DFT results

Formula	Space group	Method	Lattice vibrational entropy at 50 K [J/(mol K)]	Lattice vibrational entropy at 100 K [J/(mol K)]	Lattice vibrational entropy at 200 K [J/(mol K)]	Lattice vibrational entropy at 298 K [J/(mol K)]	Lattice vibrational entropy at 600 K [J/(mol K)]	Lattice vibrational entropy at 1000 K [J/(mol K)]
Na2PbO2	Pbcn	DFT-r2SCAN	18.5	49.5	104.0	145.0	226.0	288.5
NiPSe3	C2/m	r2SCAN+rVV10	17.5	56.0	119.0	162.5	245.0	308.0
InTa7O19	P-6c2	DFT-r2SCAN	46	148	364	548	945	1269
PtIn	C2/m	DFT-r2SCAN	14.4	37.4	68.0	87.0	121.4	146.8